First-principles data

LDA run on InGa5PAs5 (Pmm2, #25) finished: volume of the conventional unit cell (Z = 1) = 271.3 Å³, volume per atom = 22.61 Å³
PBEsol run on Rh2CoAl3 (P4/mmm, #123) finished: unit cell volume = 75.19 Å³, number of formula units Z = 1, volume per atom = 12.53 Å³
r²SCAN run on MnCo (P4mm) finished: cell volume V (16 atoms) = 195.8 Å³
HSE06 run on Ba2AuI5 (C2/m, #12) finished: unit-cell volume = 810.6 Å³, number of formula units Z = 2
PET-MAD-S 1.6+D3(BJ) (machine-learned potential) run on BiSF (P63mc, #186) finished: unit-cell volume (Z = 2) = 128.3 Å³
PBE run on TaRuN (P4/nmm, #129) finished: unit cell volume (6 atoms) = 72.94 Å³, volume per atom = 12.16 Å³
r²SCAN run on Nb3Pd (Cmmm, #65) finished: volume of the unit cell (Z = 2) = 136.7 Å³, volume per atom = 17.09 Å³
B3LYP run on kamiokite (Fe2Mo3O8) finished: volume of the conventional unit cell = 298.2 Å³, number of atoms in the cell = 26
r2SCAN+U run on NaMn4O8 (P41) finished: unit cell volume = 561.6 Å³, number of atoms in the cell = 52
r2SCAN+D3(BJ)-ATM run on Mg4Zn4SeTe7 (Pmm2, #25) finished: conventional cell volume = 477.4 Å³, number of formula units Z = 1, volume per atom = 29.84 Å³
PBEsol run on HfNb3Si4 (Pm, #6) finished: unit cell volume (Z = 1) = 124.4 Å³, volume per atom = 15.55 Å³
LAK run on L12 Ni3Pd finished: cell volume V = 50.33 Å³, number of atoms in the cell = 4
Stillinger-Weber (force field) run on Zn4STe3 (R3m) finished: conventional cell volume (hexagonal axes, 24 atoms) = 627.1 Å³
PBE run on Na2PdAs2 (Cmcm, #63) finished: cell volume V (Z = 4) = 468.4 Å³
HSE06 run on Ge7SbO15F (P1) finished: conventional cell volume = 414.2 Å³, number of formula units Z = 1, volume per atom = 17.26 Å³
r²SCAN run on LaUS3 (Pnma, #62) finished: conventional cell volume = 480.8 Å³, number of atoms in the cell = 20
MACE-MPA-0 (machine-learned potential) run on 2H-CuAlO2 finished: unit cell volume (Z = 2) = 82.54 Å³
r2SCAN+rVV10 run on GaSe2 (P-1, #2) finished: volume of the conventional unit cell = 155.2 Å³, number of atoms in the cell = 6
vdW-DF3-opt1 run on CsKOsO4 (I-4, #82) finished: unit cell volume = 339.6 Å³, number of formula units Z = 2
r2SCAN+U run on CsMnF5 (Pnma, #62) finished: cell volume (28 atoms) = 486.6 Å³
PET-OMat-S (machine-learned potential) run on InGaSb2 (R3m) finished: unit cell volume (hexagonal axes, 24 atoms) = 799.3 Å³
rigid-ion Morse (force field) run on Li2MgZrO4 (I-4m2, #119) finished: unit cell volume = 158.5 Å³, number of formula units Z = 2, volume per atom = 9.908 Å³
MACE-MPA-0+D3(BJ) (machine-learned potential) run on SrSc2HfO6 (P4/mmm) finished: cell volume = 126.6 Å³, number of formula units Z = 1
r²SCAN run on LaCo2Al2 (I4/mmm) finished: cell volume (20 atoms) = 340.8 Å³
r²SCAN run on TaON (Pmn21, #31) finished: cell volume (Z = 2) = 62.34 Å³
PBE+D3(BJ) run on WMoS2Se2 (Pm) finished: volume of the unit cell = 222.8 Å³, number of formula units Z = 2, volume per atom = 18.56 Å³
r²SCAN run on Rb2InPaO5 (Ima2) finished: unit cell volume = 651.6 Å³, number of atoms in the cell = 36, volume per atom = 18.10 Å³
PBEsol run on TbCo4Au (F-43m, #216) finished: unit cell volume = 324.6 Å³, number of formula units Z = 4, volume per atom = 13.53 Å³
PET-OMat-S (machine-learned potential) run on BaAu2Sn2 (P21/m, #11) finished: unit-cell volume (Z = 2) = 271.9 Å³, volume per atom = 27.19 Å³
WC run on MgTe2 (R-3m) finished: conventional cell volume (hexagonal axes, 9 atoms) = 290.4 Å³, volume per atom = 32.26 Å³
HISS run on Sr2In2O2Te3 (C2/m) finished: cell volume (18 atoms) = 465.4 Å³
LDA run on Hg-1223 (HgBa2Ca2Cu3O8) finished: conventional cell volume = 224.1 Å³, number of atoms in the cell = 16